First-principles data

trigonal BeZn2S2Se (P3m1), +1.5% biaxial strain in the (0001) plane by PET-OMat-S (machine-learned potential) → lattice thermal conductivity (κxx + κyy + κzz)/3 at room temperature 5.528 W/(m·K), lattice thermal conductivity perpendicular to the c axis at room temperature 5.707 W/(m·K), κph ∥ c at room temperature 5.172 W/(m·K), Tr(κL)/3 at room temperature with zero isotopic mass variance 5.691 W/(m·K)